DFT results

[r²SCAN+rVV10] Cs2NaTbCl6 in Fm-3m: S_vib at 50 K = 96 J/(mol K), S_vib at 100 K = 206 J/(mol K), S_vib at 200 K = 352 J/(mol K), S_vib at 298 K = 446 J/(mol K), S_vib at 600 K = 617 J/(mol K), S_vib at 1000 K = 743 J/(mol K)
[r²SCAN] antifluorite lithium oxide (Li2O): S_vib at 50 K = 0.3 J/(mol K), S_vib at 100 K = 3.3 J/(mol K), S_vib at 200 K = 18.0 J/(mol K), S_vib at 298 K = 35.4 J/(mol K), S_vib at 600 K = 78.0 J/(mol K), S_vib at 1000 K = 114.0 J/(mol K) [lab value: standard entropy = 37.7 J/(mol K) (cubic, 298 K)]
[r²SCAN+U] orthorhombic ZnNiF4 in Cmmm: S_vib at 50 K = 7.8 J/(mol K), S_vib at 100 K = 33.6 J/(mol K), S_vib at 200 K = 91.8 J/(mol K), S_vib at 298 K = 139.2 J/(mol K), S_vib at 600 K = 234.6 J/(mol K), S_vib at 1000 K = 309.0 J/(mol K)
[r²SCAN] YAuSn in P63mc: S_vib at 50 K = 20.1 J/(mol K), S_vib at 100 K = 53.1 J/(mol K), S_vib at 200 K = 98.4 J/(mol K), S_vib at 298 K = 126.9 J/(mol K), S_vib at 600 K = 178.5 J/(mol K), S_vib at 1000 K = 216.6 J/(mol K)
[r²SCAN] trigonal PbBAsO5 in P31: S_vib at 50 K = 22.4 J/(mol K), S_vib at 100 K = 56.8 J/(mol K), S_vib at 200 K = 116.0 J/(mol K), S_vib at 298 K = 164.0 J/(mol K), S_vib at 600 K = 272.8 J/(mol K), S_vib at 1000 K = 366.4 J/(mol K)
[r²SCAN] hexagonal CoNi7 in P-6m2: S_vib at 50 K = 11.2 J/(mol K), S_vib at 100 K = 58.4 J/(mol K), S_vib at 200 K = 156.8 J/(mol K), S_vib at 298 K = 227.2 J/(mol K), S_vib at 600 K = 360.8 J/(mol K), S_vib at 1000 K = 461.6 J/(mol K)
[r²SCAN] EuIrGe2 in Cmcm: S_vib at 50 K = 24.8 J/(mol K), S_vib at 100 K = 65.2 J/(mol K), S_vib at 200 K = 123.2 J/(mol K), S_vib at 298 K = 160.8 J/(mol K), S_vib at 600 K = 228.8 J/(mol K), S_vib at 1000 K = 279.6 J/(mol K)
[r²SCAN+U] monoclinic Mn2VO3(PO4) in Cm: S_vib at 50 K = 13 J/(mol K), S_vib at 100 K = 53 J/(mol K), S_vib at 200 K = 135 J/(mol K), S_vib at 298 K = 206 J/(mol K), S_vib at 600 K = 361 J/(mol K), S_vib at 1000 K = 492 J/(mol K)
[r²SCAN] Sr3ScIrO6 in R-3c: S_vib at 50 K = 14 J/(mol K), S_vib at 100 K = 62 J/(mol K), S_vib at 200 K = 162 J/(mol K), S_vib at 298 K = 244 J/(mol K), S_vib at 600 K = 415 J/(mol K), S_vib at 1000 K = 550 J/(mol K)
[r²SCAN+U] CrVO5 in Pnma: S_vib at 50 K = 8.4 J/(mol K), S_vib at 100 K = 31.5 J/(mol K), S_vib at 200 K = 84.0 J/(mol K), S_vib at 298 K = 128.1 J/(mol K), S_vib at 600 K = 227.5 J/(mol K), S_vib at 1000 K = 310.8 J/(mol K)
[r²SCAN+rVV10] monoclinic tritin tetroxide (Sn3O4) in P21/c: S_vib at 50 K = 16.1 J/(mol K), S_vib at 100 K = 50.4 J/(mol K), S_vib at 200 K = 114.1 J/(mol K), S_vib at 298 K = 164.5 J/(mol K), S_vib at 600 K = 271.6 J/(mol K), S_vib at 1000 K = 357.7 J/(mol K)
[r²SCAN] monoclinic BaAu2(SO4)4 in C2/m: S_vib at 50 K = 62 J/(mol K), S_vib at 100 K = 156 J/(mol K), S_vib at 200 K = 320 J/(mol K), S_vib at 298 K = 453 J/(mol K), S_vib at 600 K = 757 J/(mol K), S_vib at 1000 K = 1021 J/(mol K)
[r²SCAN] Hf6Al6N in Fd-3m: S_vib at 50 K = 29 J/(mol K), S_vib at 100 K = 107 J/(mol K), S_vib at 200 K = 254 J/(mol K), S_vib at 298 K = 364 J/(mol K), S_vib at 600 K = 576 J/(mol K), S_vib at 1000 K = 738 J/(mol K)
[r²SCAN+rVV10] monoclinic indium monoselenide (InSe) in C2/m: S_vib at 50 K = 16.0 J/(mol K), S_vib at 100 K = 36.8 J/(mol K), S_vib at 200 K = 66.0 J/(mol K), S_vib at 298 K = 84.8 J/(mol K), S_vib at 600 K = 119.0 J/(mol K), S_vib at 1000 K = 144.4 J/(mol K) [lab value: InSe (phase not stated): standard entropy = 19.5 cal/(mol K) (298 K)]
[r²SCAN+U] K4U3MoO12 in I4/mmm: S_vib at 50 K = 40 J/(mol K), S_vib at 100 K = 154 J/(mol K), S_vib at 200 K = 366 J/(mol K), S_vib at 298 K = 526 J/(mol K), S_vib at 600 K = 846 J/(mol K), S_vib at 1000 K = 1092 J/(mol K)
[r²SCAN+U] monoclinic CaCrO(AsO4) in C2/c: S_vib at 50 K = 6.4 J/(mol K), S_vib at 100 K = 30.4 J/(mol K), S_vib at 200 K = 89.6 J/(mol K), S_vib at 298 K = 141.6 J/(mol K), S_vib at 600 K = 257.6 J/(mol K), S_vib at 1000 K = 353.6 J/(mol K)
[r²SCAN+rVV10] monoclinic As2TeSe2 in C2/m: S_vib at 50 K = 34.5 J/(mol K), S_vib at 100 K = 86.0 J/(mol K), S_vib at 200 K = 159.5 J/(mol K), S_vib at 298 K = 206.5 J/(mol K), S_vib at 600 K = 292.0 J/(mol K), S_vib at 1000 K = 355.0 J/(mol K)
[r²SCAN+rVV10] orthorhombic CsBi2CuS4 in Cmc21: S_vib at 50 K = 60.8 J/(mol K), S_vib at 100 K = 140.8 J/(mol K), S_vib at 200 K = 253.6 J/(mol K), S_vib at 298 K = 328.0 J/(mol K), S_vib at 600 K = 464.0 J/(mol K), S_vib at 1000 K = 564.8 J/(mol K)
[r²SCAN+rVV10] monoclinic MgCdTe2 in Pm: S_vib at 50 K = 35.6 J/(mol K), S_vib at 100 K = 77.2 J/(mol K), S_vib at 200 K = 134.8 J/(mol K), S_vib at 298 K = 172.4 J/(mol K), S_vib at 600 K = 240.4 J/(mol K), S_vib at 1000 K = 291.2 J/(mol K)
[r²SCAN] monoclinic Ba2Cu2HfS5 in C2/m: S_vib at 50 K = 48 J/(mol K), S_vib at 100 K = 129 J/(mol K), S_vib at 200 K = 260 J/(mol K), S_vib at 298 K = 350 J/(mol K), S_vib at 600 K = 518 J/(mol K), S_vib at 1000 K = 644 J/(mol K)
[r²SCAN+rVV10] ZnIn2Te2S2 in P1: S_vib at 50 K = 44.8 J/(mol K), S_vib at 100 K = 108.5 J/(mol K), S_vib at 200 K = 203.7 J/(mol K), S_vib at 298 K = 268.1 J/(mol K), S_vib at 600 K = 385.7 J/(mol K), S_vib at 1000 K = 474.6 J/(mol K)
[r²SCAN] rhombohedral copper(III) oxide (Cu2O3) in R-3c: S_vib at 50 K = 2.0 J/(mol K), S_vib at 100 K = 13.5 J/(mol K), S_vib at 200 K = 48.5 J/(mol K), S_vib at 298 K = 82.0 J/(mol K), S_vib at 600 K = 157.0 J/(mol K), S_vib at 1000 K = 218.0 J/(mol K)
[r²SCAN+rVV10] rhombohedral Sn3GeTe4 in R3m: S_vib at 50 K = 80.0 J/(mol K), S_vib at 100 K = 185.6 J/(mol K), S_vib at 200 K = 313.6 J/(mol K), S_vib at 298 K = 392.0 J/(mol K), S_vib at 600 K = 529.6 J/(mol K), S_vib at 1000 K = 632.0 J/(mol K)
[r²SCAN] monoclinic NiZr2S4 in Cm: S_vib at 50 K = 11.9 J/(mol K), S_vib at 100 K = 49.7 J/(mol K), S_vib at 200 K = 127.4 J/(mol K), S_vib at 298 K = 186.9 J/(mol K), S_vib at 600 K = 301.7 J/(mol K), S_vib at 1000 K = 389.2 J/(mol K)